First-principles data

compound	space group	system	method	result
orthorhombic Ag₂CdSiS₄	Pmn2₁	+3.6% [010]/[100] shear strain	DFT (r2SCAN)	minimum optical phonon frequency ω_min at the Γ point (imaginary modes negative) 31.62 cm^-1
orthorhombic Ca₄Cu₅O₁₀	Cmme	-	DFT (r2SCAN)	mean Bader charge on calcium atoms 1.59 e; mean Bader charge on copper atoms 1.14 e; mean Bader charge on oxygen atoms -1.20 e